First-principles data

Calculations on Mo5RuAgAl (Pmm2) with DFT (PBEsol) yield a conventional cell volume of 119.9 Å³ and a number of atoms in the cell of 8.